Computed values

We ran r²SCAN on Ba2Ga3Mg6 [No. 189] and found that its energy above the convex hull is 71 meV/atom, its cohesive energy is 2.30 eV per atom, its DOS at E_F is 0.66 per eV per atom, its unrenormalised electronic heat capacity coefficient is 17.2 mJ/(mol K²) and its density ρ is 3.44 g cm⁻³. When Co5Cu [No. 6] is calculated with PBEsol+DMFT, the linear specific heat coefficient γ is 110.58 mJ/(mol K²). We ran r²SCAN on HfMg5Pd4 [No. 123] and found that its energy above the convex hull is 75 meV/atom, its cohesive energy is 3.66 eV per atom, its DOS at E_F is 0.41 per eV per atom, its unrenormalised electronic heat capacity coefficient is 9.7 mJ/(mol K²), its density ρ is 7.12 g cm⁻³ and its formation energy with SOC is -0.528 eV per atom. We ran PBEsol+DMFT on CoNbP [No. 189] and found that its linear specific heat coefficient γ is 5.898 mJ/(mol K²).